Simulation summary

r²SCAN predicts that CrAl<sub>4</sub> [#8] has a net magnetic moment of 0.0 μB per atom.

HSE06 gives PbCd2Br6 [C2/m] a computed band gap of 3.6 eV.

r²SCAN predicts that ordered SnTa<sub>0.5</sub>Nb<sub>0.5</sub>Se<sub>2</sub> [#187] has a volume of 24 Å³ per atom.

PBEsol predicts that CoCu<sub>2</sub>In [#123] (remark: without LO-TO splitting) has a highest zone-center phonon frequency of 249 cm⁻¹.

r²SCAN gives a self-trapped electron polaron in MgS [#216] (remark: no self-trapped carrier was found) a trapping energy of 0.00 eV.

r²SCAN gives Sr<sub>2</sub>CuAu<sub>4</sub>Si<sub>3</sub> [#115] an interband ε2 (0.5 eV) of 65, an interband ε2 (0.75 eV) of 32, an interband ε2 (1 eV) of 18, an interband ε2 (1.25 eV) of 14, an interband ε2 (1.5 eV) of 16 and an interband ε2 (2 eV) of 15.

r²SCAN + spin-orbit coupling predicts that Sr<sub>2</sub>SnBiP [#11] (remark: The undoped crystal's own electrons and holes change the coefficient by 10 μV/K or more up to 10¹⁹ per cm³ at 600 K and up to 10²⁰ at 900 K, and the second set's often at heavier doping and lower temperature too. Those values, of which some even have their sign reversed, hang on the gap, and on giving electrons and holes the same relaxation time. r2SCAN usually makes a gap too narrow. HSE06 gives these bands a gap of 0.40 eV) has a undoped conductivity over relaxation time (best conducting, 300 K) of 0.0081 ×10¹⁸ per Ω m s, a undoped conductivity over relaxation time (best conducting, 600 K) of 0.45 ×10¹⁸ per Ω m s, a undoped conductivity over relaxation time (best conducting, 900 K) of 2.1 ×10¹⁸ per Ω m s, a undoped conductivity over relaxation time (second, 300 K) of 0.0029 ×10¹⁸ per Ω m s, a undoped conductivity over relaxation time (second, 600 K) of 0.16 ×10¹⁸ per Ω m s and a undoped conductivity over relaxation time (second, 900 K) of 0.77 ×10¹⁸ per Ω m s.

r²SCAN shifted to the HSE06 gap gives K<sub>2</sub>Er<sub>4</sub>Cu<sub>4</sub>S<sub>9</sub> [#12] (remark: 4f levels left out) a computed onset above band gap of 1.09 eV, an onset of direct absorption at 10 per μm of 3.42 eV, a direct absorption at 589 nm of 0.00 per μm and an efficiency of an ideal solar cell 0.5 μm thick by direct absorption of 8.0 %.

r²SCAN predicts that C14 YOs2 [P63/mmc] has a states at the Fermi level per eV per atom of its element (Y 4d) of 0.41 and a states at the Fermi level per eV per atom of its element (Os 5d) of 1.19.

r²SCAN predicts that LiZnSnSbO<sub>6</sub> [#34] has an electronic permittivity by r2SCAN of 3.80.

HSE06 gives NaBaAs [#189] a mean electron effective mass of 0.18 electron masses.

r²SCAN gives Cr5Pt3 [Cmmm] a sizes of spin moments (with spin-orbit coupling, Cr) of 3.09 μB and a net spin moment (with spin-orbit coupling) of 3.43 μB per formula unit.

HSE06 + spin-orbit coupling predicts that holes in Y3ScO6 [Ia-3] (remark: The holes are so heavy that they may hop rather than move in bands, which the calculation assumes) has a Seebeck coefficient at 300 K (doping 1e+18 per cm³) of 756 μV/K, a Seebeck coefficient at 300 K (doping 1e+19 per cm³) of 557 μV/K, a Seebeck coefficient at 300 K (doping 1e+20 per cm³) of 359 μV/K and a Seebeck coefficient at 300 K (doping 1e+21 per cm³) of 164 μV/K.

HSE06 gives ordered In<sub>0.8</sub>Al<sub>0.2</sub>As<sub>0.8</sub>Sb<sub>0.2</sub> [#160] (on the lattice of In4AlP4Sb) a computed band gap of 0.3 eV.

r²SCAN gives Th<sub>2</sub>Rh<sub>5</sub>Ge<sub>2</sub> [#123] an interband ε2 (0.5 eV) of 32, an interband ε2 (0.75 eV) of 53, an interband ε2 (1 eV) of 36, an interband ε2 (1.25 eV) of 44, an interband ε2 (1.5 eV) of 31 and an interband ε2 (2 eV) of 27.

r²SCAN predicts that CaPt<sub>2</sub>Al [#63] has a volume of 18 Å³ per atom.

MACE-MPA-0 (machine-learned potential) gives Ba<sub>3</sub>SSe<sub>2</sub> [#164] (+2% biaxial strain in the (11-20) plane, other dimensions held) an energy relative to the unstrained cell of 8.623 meV/atom and a mean in-plane stress, positive in tension of 1.823 GPa.

r²SCAN+U predicts that Ca<sub>2</sub>Mo<sub>3</sub>O<sub>8</sub> [#186] has a largest spin moment within a sphere of 1.12 μB and a best other order less best altermagnet of -1.9 meV per magnetic atom.

PBEsol predicts that VMnPd6 [P4/mmm] has a density of states within about 0.2 eV of the Fermi level of 0.622 states/eV per atom, a spin polarisation near the Fermi level of 29.26 %, a shear modulus (Hill average) of 86.93 GPa, a Young's modulus (Hill average) of 227.9 GPa, an elastic constant C11 of 331.3 GPa and an elastic constant C12 of 96.45 GPa.

r²SCAN+rVV10 gives an orthorhombic AlInN<sub>2</sub> (100) [wurtzite (11-20)]/orthorhombic SrBi<sub>2</sub>Ta<sub>2</sub>O<sub>9</sub> (100) junction a work of separation of 3.38 J/m², a shortest distance across of 1.79 Å and an interface dipole of -0.88 eV.

r²SCAN gives Rb2TiCl2Br4 [C2/m] a lowest optical phonon at the zone centre (negative if imaginary) of 23.51 cm⁻¹, a mean electronic relative permittivity of 3.610 and a long-wavelength refractive index (mean over directions) of 1.900.

TM gives the (11-20) face of B<sub>2</sub>PSb [#160] (6.9 Å film) a surface ionization energy of 5.1 eV.

r²SCAN predicts that PrScGe [#139] has a field gradient Vzz (Sc) of 1.29 ×10²¹ V/m², a field gradient's asymmetry (Sc) of 0.74, a quadrupole coupling size (Sc) of 6.88 MHz, a highest NQR line (Sc) of 1.39 MHz, a field gradient Vzz (Ge) of -0.72 ×10²¹ V/m² and a field gradient's asymmetry (Ge) of 0.00.

r²SCAN+U predicts that Sr2FeSnO6 [P4/mmm] has a unscreened plasma energy of free electrons of 2.14 eV, a least unscreened plasma energy over polarisations of 0.43 eV, a lowest plasmon of 1.15 eV, a width of clear window above plasmon of 0.05 eV, a sunlight absorbed by an opaque piece of 77 % and a daylight through a 10 nm film of 75 %.